Task: estimate the r2SCAN meta-GGA result for Tc3MoZr2 [No. 194] (spin-orbit: if heavy).
Answer: Allen-Dynes logarithmic average frequency ω_ln (r2SCAN, any SOC correction included) 12.3 meV, clean-limit λ_L (r2SCAN, SOC-corrected where applicable) 80 nm, superconducting coherence length in the clean limit 7 nm, relative width of the superconducting gap distribution on the Fermi surface in r2SCAN, with any spin-orbit coupling correction 33 % and electron–phonon coupling constant times mean square phonon energy (r2SCAN, including any spin–orbit correction) 408 meV²

Q: What does r2SCAN meta-GGA give for YMg2In3 [Pmmm] (spin-orbit: if heavy)?
A: The Allen-Dynes logarithmic average frequency ω_ln (r2SCAN, any SOC correction included) is 9.3 meV, the clean-limit λ_L (r2SCAN, SOC-corrected where applicable) is 47 nm, the r2SCAN superconducting coherence length in the clean limit, including any spin-orbit correction is 579 nm, the relative width of the superconducting gap distribution on the Fermi surface in r2SCAN, with any spin-orbit coupling correction is 117 % and the electron–phonon coupling constant times mean square phonon energy (r2SCAN, including any spin–orbit correction) is 86 meV².